At the r2SCAN+U+rVV10 shifted to the HSE06 gap level, Ti2ICl3 (space group Pmn2_1, #31) shows an onset of direct absorption at 1 per μm of 2.77 eV, a theoretical onset above band gap of 0.16 eV, a direct absorption at 589 nm of 0.00 per μm and an efficiency of an ideal solar cell 0.5 μm thick by direct absorption of 6.0 %.
According to r2SCAN+U, Ba2CoF6 (space group P-1, #2) has a rms displacement at 298 K (Ba, a) of 0.093 Å, a rms displacement at 298 K (Ba, b) of 0.093 Å, a rms displacement at 298 K (Ba, c) of 0.097 Å, a rms displacement at 298 K (Co, a) of 0.083 Å, a rms displacement at 298 K (Co, b) of 0.083 Å and a rms displacement at 298 K (Co, c) of 0.085 Å.
At the DFT-r2SCAN level, Ag3GaBr2F6 (space group C2/m, #12) shows an energy of formation of -1.54 eV per atom.
According to MS-PBEl, TaS2 (tantalum disulfide) (space group Pa-3, #205) has a density of states within about 0.4 eV of the Fermi level of 0.840 states/eV per atom.
According to r2SCAN+rVV10, K2AsBr5 (space group I4mm, #107) has an energy above hull of 35 meV/atom, a cohesive energy of 2.75 eV/atom and a density of 3.43 g/cm³.
According to DFT-r2SCAN, K2MgH4 (space group I4/mmm, #139) has a hole mass (in the ab plane) of 1.1 m_e and a hole mass (along c) of 6.5 m_e.
According to r2SCAN + spin-orbit coupling, Cu3SbS4 (space group Pmn21) (remark: The undoped crystal's own electrons and holes change the coefficient by 10 μV/K or more up to 10²⁰ per cm³ at 300 K, up to 10²⁰ at 600 K and up to 10²¹ at 900 K, and the second set's often at heavier doping and lower temperature too. Those values, of which some even have their sign reversed, hang on the gap, and on giving electrons and holes the same relaxation time. r2SCAN usually makes a gap too narrow. HSE06 gives these bands a gap of 0.49 eV) has a undoped Seebeck coefficient (c, 300 K) of -38 μV/K, a undoped Seebeck coefficient (c, 600 K) of 26 μV/K and a undoped Seebeck coefficient (c, 900 K) of 63 μV/K.
At the r2SCAN+rVV10 level, tetragonal Cu2ZnGeSe4(101) on a hexagonal WS2(0001) substrate shows a work of separation of 0.24 J/m², a shortest distance across of 3.32 Å and an interface dipole of -0.03 eV.
According to r2SCAN+rVV10, Cs2CeIn2As4 (space group C2/m, #12) has an electrons per atom (filled shells, Cs 5p) of 5.9, a band centre from the valence band top (filled shells, Cs 5p) of -8.92 eV, an electrons per atom (filled shells, Ce 5d) of 2.2, an electrons per atom (filled shells, Ce 4f) of 1.1, a band centre from the valence band top (filled shells, Ce 4f) of -0.49 eV and an electrons per atom (filled shells, In 5s) of 1.0.
At the r2SCAN+rVV10 level, La8SiTe4S3 (space group R-3m, #166) shows a unscreened plasma energy of free electrons of 2.73 eV, a least unscreened plasma energy over polarisations of 1.98 eV, a lowest plasmon of 13.49 eV, a sunlight absorbed by an opaque piece of 59 %, a daylight through a 10 nm film of 64 % and a width of hyperbolic range of 0.25 eV.
According to LAK, RbY2TlSe4 (space group P-6m2, #187) ((11-20)-plane biaxial strain: +2%, cell clamped out of plane) has a theoretical smallest direct gap of 3.145 eV.
According to DFT-HSE06, AlSiTaO6 (space group P42nm) has a theoretical smallest direct gap of 4.024 eV.
According to HSE06 + spin-orbit coupling, holes in RhSnTe (space group P2_1/c, #14) has a highest power factor over relaxation time (300 K) of 18 ×10¹⁰ W/(m K² s), a highest power factor over relaxation time (600 K) of 49 ×10¹⁰ W/(m K² s) and a highest power factor over relaxation time (900 K) of 76 ×10¹⁰ W/(m K² s).
At the DFT-PBEsol level, AgLaCoAl2 (space group P4/mmm, #123) shows a volume of 19.8 Å³ per atom.
At the DFT-r2SCAN level, KAg2PS4 (space group I-42m, #121) shows a mean longitudinal polar phonon of 22 meV.
At the DFT-r2SCAN level, AgCu3V4O12 (space group Im-3) (remark: has imaginary modes; without LO-TO splitting) shows a top optical phonon of 577 cm⁻¹.
At the PET-OMat-S (machine-learned potential) level, CuHg2GaSe4 (space group Aem2, #39) shows a volume of 26.3 Å³ per atom.
At the DFT-HSE06 level, SrMgPdSi2 (space group I-4m2) shows a lowest optical phonon at the zone centre (negative if imaginary) of 106.0 cm⁻¹.
At the DFT-r2SCAN level, Hf3Pd2Si3 (space group Cmcm, #63) shows a states at Fermi level with spin-orbit coupling of 0.34 per eV per atom.
According to DFT-HSE06, Y2SiSe (space group P4/mmm, #123) has an elastic constant C13 of 23.07 GPa, an elastic constant C33 of 198.2 GPa, an elastic constant C44 of 38.46 GPa, a Poisson's ratio (Hill average) of 0.240, a longitudinal speed of sound in a polycrystal of 5.363 km/s and a transverse speed of sound in a polycrystal of 3.136 km/s.
According to DFT-r2SCAN, Ag5Au4Zn2 (space group P2/m, #10) has a reflectance (450 nm) of 65 %, a reflectance (550 nm) of 74 %, a reflectance (633 nm) of 81 % and a reflectance (650 nm) of 82 %.
According to DFT-PBEsol, WFeIr2 (space group P4/mmm, #123) has a bulk modulus of 361 GPa.
According to r2SCAN+rVV10 shifted to the HSE06 gap, NbMoS4 (space group Cmm2, #35) has a refractive index at 589 nm (along a) of 3.40, a refractive index at 589 nm (along b) of 2.43 and a refractive index at 589 nm (along c) of 3.20.
At the r2SCAN+rVV10 level, Bi2SeI (space group R-3m, #166) shows an energy of formation of -0.34 eV per atom.